Computed values

When interstitial B in Pt3Ge4 (R-3m) is calculated with r2SCAN meta-GGA, the volume change on inserting one B atom is 13.9 Å3 and the change in total magnetization of the cell upon insertion of one B atom is 0.00 Bohr magnetons.